Simulation summary

compound & space group & system & measured & theory & remark & result \\
\hline
Ba3SiO & Imma, orthorhombic & at 4.5 GPa & - & DFT (PBEsol) & without LO-TO splitting & highest Γ-point phonon frequency 356 cm⁻¹ \\
VMn2Ru3 & P4/mmm, tetragonal & - & - & DFT (r2SCAN) & - & net magnetic moment μ 0.00 μB per atom \\
MgGaMoO4 & Imma, orthorhombic & - & - & r2SCAN+U & - & V/N 11.0 A^3/atom \\
K2Ir(NH3)Cl5 & Pnma, orthorhombic & - & - & DFT (r2SCAN) & - & E_hull 0.0 meV per atom; cohesive energy per atom 3.46 eV atom⁻¹; volumetric mass density 3.20 g/cm3; SOC-corrected formation energy -1.207 eV atom⁻¹ \\
Sc3ZrC2Sb2 & P3m1 & - & - & DFT (r2SCAN) & - & formation enthalpy -0.87 eV atom⁻¹ \\
neodymium(III) nitride (NdN) & P63mc, hexagonal & - & NdN (NaCl type, Fm-3m): saturation moment per atom 1.55 μB (0 K) & DFT (r2SCAN) & 4f moments left out & net magnetic moment μ 0.00 μB per atom \\
Ag2SnGeS4 & Pmn21 & Ge on Sn's site, in the growth that favours it most & - & r2SCAN with HSE06 band edges & - & defect formation energy at the valence band maximum (q = 0) 0.30 eV; defect formation energy at the valence band maximum (q = -1) 2.50 eV; defect formation energy at the valence band maximum (q = -2) 3.96 eV \\
RbK2InBr4 & P2/m & - & - & r2SCAN+rVV10 & - & elastic stiffness constant C46 7.5 GPa \\
indium gallium zinc oxide (InGaZnO4) & P2/m, monoclinic & gallium-site vacancy (V_Ga), alloy with ordered site occupancy & - & PBE0 & v_Ga can rearrange into a lower defect & metastable (-/2-) double acceptor level above the valence band 1.85 eV; metastable (2-/3-) triple acceptor level above the valence band 2.00 eV \\
Y6PSe5 & C2/m, monoclinic & - & - & DFT (r2SCAN) & - & elastic stiffness constant C46 24.5 GPa \\
Sc6ZrSe8 & Fm-3m & - & - & hybrid DFT (HSE06) & - & computed E_g 0.00 eV \\
YZr5O12 & P1, triclinic & - & - & DFT (r2SCAN) & - & mean on-site interatomic force constant (IFC) for Y 221 N/m; mean on-site interatomic force constant (IFC) for Zr 323 N/m; mean on-site interatomic force constant (IFC) for O 197 N/m \\